Calculated properties

We ran rev-vdW-DF2 on Pd2TeSeI4 (space group Pm) and found that its calculated VBM–CBM gap is 0.00 eV.

When substitutional titanium on the silver site (Ti_{Ag}) in chalcopyrite AgInTe2 (1 in 8) is calculated with PBEsol (remark: doubtful: the moment doesn't fit the electron count, so bands are partly filled on this k-mesh), the total magnetization of the cell is 1.841 Bohr magnetons and the maximum site-projected spin moment is 1.214 Bohr magnetons.

When the (001) surface of alpha-FeP4 (space group P21/c) (ending in P over 2 P and P, from the bulk band edges) is calculated with HSE06, the E_vac − E_VBM is 5.76 eV.

When Ag2CdZn3Ga2S8 (space group P1, No. 1) is calculated with r2SCAN, the C11 is 126 GPa, the C12 is 45.6 GPa, the C13 is 48.5 GPa, the C22 is 103 GPa, the C23 is 56.4 GPa and the C33 is 104 GPa.

When a missing iodine atom (V_{I}) in niobium iodide NbI4 (space group Cmc21, No. 36) (site 8b at 0.24 0.24 0.84) is calculated with r2SCAN+rVV10 with HSE06 band edges, the zero-phonon energy for hole capture at a centre of charge 0 is 0.64 eV, the Franck–Condon shift for hole capture at charge 0 is 0.10 eV, the E_em (radiative h⁺ capture, initial charge 0) is 0.54 eV and the 300 K emission peak width (FWHM) for capture of a VBM hole by the 0 charge state is 0.17 eV.

When SrMgSi2P4 (space group I-4, No. 82) is calculated with r2SCAN, the effective mass of electrons is 0.42 mₑ.

When Sc3Pd2GaSn3 intermetallic (space group P-6, No. 174) is calculated with HSE06, the atomic volume is 20.0 Å³/atom.

We ran r2SCAN+U on SrCaMnGaO5 (space group C2, No. 5) and found that its minimum gallium–oxygen bond distance d_min is 1.82 Å, its minimum manganese–oxygen bond distance d_min is 1.91 Å, its minimum calcium–oxygen bond distance d_min is 2.32 Å and its minimum strontium–oxygen bond distance d_min is 2.48 Å.

When SrCa (space group Pmma) is calculated with r2SCAN, the maximum ρλ over the transport axes is 110 ×10⁻¹⁶ Ω m² and the spin polarization P of the electric current is 82 %.

When Er2C2Te (space group C2/c, No. 15) is calculated with HSE06, the atomic volume is 19.3 Å³/atom.

When the sodium indium gallium oxide Na3In2GaO6 (space group C2/m, No. 12) is calculated with r2SCAN, the effective mass of electrons is 0.31 mₑ.

When LaYInGa intermetallic (space group P4mm, No. 99) is calculated with r2SCAN, the atomic volume is 26.7 Å³/atom.

When Ag3PtCl8 (space group C222) is calculated with r2SCAN+rVV10, the partial DOS of Ag 4d states at E_F per eV and Ag atom is 0.81, the partial DOS of Pt 5d states at E_F per eV and Pt atom is 0.097 and the partial DOS of Cl 3p states at E_F per eV and Cl atom is 0.37.

When the yttrium molybdenum nitride YMoN3 (space group Ama2, No. 40) is calculated with r2SCAN+SOC, the bandgap (r2SCAN, SOC included) is 1.26 eV.

We ran r2SCAN shifted to the HSE06 gap on the potassium aluminum fluoride KAlF4 (space group P21/m, No. 11) and found that its long-wavelength limit of the optical refractive index n_∞ is 1.37, its high-frequency dielectric constant ε_∞ is 1.87, its RI at 589 nm is 1.37, its static electronic birefringence is 0.002, its birefringence value (Δn) at λ = 589 nm is 0.002 and its Abbe coefficient is 140.

When K4NaBa intermetallic (space group P4mm, No. 99) is calculated with r2SCAN, the electron mean free path–resistivity product λρ_0 is 36.0 10⁻¹⁶ Ω m², the ρλ along the best axis is 35.8 10⁻¹⁶ Ω m², the resistivity × electron MFP, worst axis is 36.2 10⁻¹⁶ Ω m² and the transport spin polarization (negative if minority spins dominate) is 0.00 %.